Simulation summary

Compound	Symmetry	Case	Method	Remark	Result
C22H16N2O12	P-1	-	r2SCAN+rVV10	-	hole mass 7° off the c-axis 11 m₀; effective mass of holes at 16° to the ac-plane normal 32 m₀
BeTi	Pm-3m	-	r2SCAN	-	energy below which phonons contribute half of the electrical resistivity at 77 K 20 meV
Cu2MgS2Se2Si	Fmm2	conduction electrons	HSE06+SOC	-	(PF/τ)_max (300 K) 6.5 ×10¹⁰ W/(m K² s); (PF/τ)_max (600 K) 24 ×10¹⁰ W/(m K² s); (PF/τ)_max (900 K) 49 ×10¹⁰ W/(m K² s)
C11H12Cl2	P-1	-	r2SCAN+rVV10 shifted to the HSE06 gap	-	refractive index at 589 nm for light polarized at 59° to b 1.65; n (λ = 589 nm, E at 31° to a) 1.68; n(589 nm) at 41° from c 1.71
F5Fr2MoO	I4mm	-	r2SCAN+U	-	effective valence band density of states (300 K) 2e+21 per cm³; energy separation to the next valence band of the same spin 2.39 eV; separation of the valence-band edges of the two spin channels 2.48 eV
HfSSe	P3m1	free holes	r2SCAN+SOC	The undoped crystal's own electrons and holes change the coefficient by 10 μV/K or more up to 10¹⁸ per cm³ at 900 K, and the second set's often at heavier doping and lower temperature too. Those values hang on the gap, and on giving electrons and holes the same relaxation time. r2SCAN usually makes a gap too narrow. HSE06 gives these bands a gap of 1.28 eV	(PF/τ)_max (300 K) 7.2 ×10¹⁰ W/(m K² s); (PF/τ)_max (600 K) 22 ×10¹⁰ W/(m K² s); (PF/τ)_max (900 K) 43 ×10¹⁰ W/(m K² s)
AcBS3	Pna2_1	-	HSE06	-	calculated bandgap 3.74 eV
AuAl	Pm-3m	-	EAM (force field)	without LO-TO splitting	highest Γ-point phonon frequency 191 cm⁻¹
C6H3F3	C2/c	-	SCAN	doubtful: it includes the strain energy of another functional's geometry	ΔE_f -0.55 eV/atom
InS	R3m	electrons	HSE06+SOC	-	largest ratio of power factor to scattering time at room temperature with a thermopower of at least 100 μV/K in magnitude 1.7 ×10¹⁰ W/(m K² s); largest ratio of power factor to scattering time at 600 K with a thermopower of at least 100 μV/K in magnitude 4.8 ×10¹⁰ W/(m K² s)
Ga9YZr2	P4/mmm	-	r2SCAN	-	stiffness coefficient c11 148 GPa; stiffness coefficient c12 66.7 GPa; stiffness coefficient c13 66.2 GPa; stiffness coefficient c33 145 GPa; stiffness coefficient c44 39.2 GPa; stiffness coefficient c66 38.7 GPa
PdRbS4V	I4/mcm	-	r2SCAN+rVV10	-	stiffness coefficient c11 32.6 GPa; stiffness coefficient c12 6.9 GPa; stiffness coefficient c13 7.6 GPa; stiffness coefficient c33 94.8 GPa; stiffness coefficient c44 4.0 GPa; stiffness coefficient c66 5.6 GPa